Simulation summary

## tetragonal Mg2InBi2 [P4/mbm]
r2SCAN+rVV10 results
free-carrier plasma energy without interband screening: 5.14 eV
unscreened plasma energy (minimum over polarisation directions): 3.27 eV
ħω of the lowest plasmon: 11.86 eV
localised surface plasmon Q factor (−ε_1/ε_2) for 633 nm light: 0.07
total solar absorptance of an opaque surface: 33 %
VLT (10 nm film): 11 %

## hexagonal Cu3Au3Ga [P6_3/m]
r²SCAN results
free-carrier plasma energy without interband screening: 6.43 eV
unscreened plasma energy (minimum over polarisation directions): 5.67 eV
localised surface plasmon Q factor (−ε_1/ε_2) for 633 nm light: 1.9
total solar absorptance of an opaque surface: 22 %
VLT (10 nm film): 38 %
energy width ΔE of the hyperbolic window: 0.00 eV

## tetragonal Ni7As2Te [I4/mmm]
r²SCAN results
free-carrier plasma energy without interband screening: 4.30 eV
unscreened plasma energy (minimum over polarisation directions): 1.96 eV
ħω of the lowest plasmon: 20.88 eV
localised surface plasmon Q factor (−ε_1/ε_2) for 633 nm light: 0.21
total solar absorptance of an opaque surface: 42 %
VLT (10 nm film): 34 %

## Ca2Ir2GaAl3 [Cm]
r²SCAN results
free-carrier plasma energy without interband screening: 4.58 eV
unscreened plasma energy (minimum over polarisation directions): 2.28 eV
ħω of the lowest plasmon: 14.46 eV
localised surface plasmon Q factor (−ε_1/ε_2) for 633 nm light: 0.85
total solar absorptance of an opaque surface: 41 %
VLT (10 nm film): 45 %

## cubic ZrPt2Zn [Fm-3m]
r²SCAN results
free-carrier plasma energy without interband screening: 6.20 eV
ħω of the lowest plasmon: 13.34 eV
localised surface plasmon Q factor (−ε_1/ε_2) for 633 nm light: 0.76
total solar absorptance of an opaque surface: 35 %
VLT (10 nm film): 53 %
⟨ε_2^inter⟩ (800–2500 nm): 40

## V6WGe [Amm2]
r²SCAN results
free-carrier plasma energy without interband screening: 3.51 eV
unscreened plasma energy (minimum over polarisation directions): 2.94 eV
ħω of the lowest plasmon: 21.90 eV
total solar absorptance of an opaque surface: 39 %
VLT (10 nm film): 20 %
energy width ΔE of the hyperbolic window: 0.00 eV

## hexagonal SrLaPd2Sb2 [P6_3/mmc]
r2SCAN+rVV10 results
free-carrier plasma energy without interband screening: 3.39 eV
unscreened plasma energy (minimum over polarisation directions): 0.62 eV
ħω of the lowest plasmon: 11.89 eV
total solar absorptance of an opaque surface: 55 %
VLT (10 nm film): 36 %
energy width ΔE of the hyperbolic window: 0.25 eV

## tetragonal Mg5Sn4Bi [P4/mmm]
r²SCAN results
free-carrier plasma energy without interband screening: 8.88 eV
unscreened plasma energy (minimum over polarisation directions): 6.27 eV
ħω of the lowest plasmon: 12.79 eV
localised surface plasmon Q factor (−ε_1/ε_2) for 633 nm light: 0.51
total solar absorptance of an opaque surface: 19 %
VLT (10 nm film): 22 %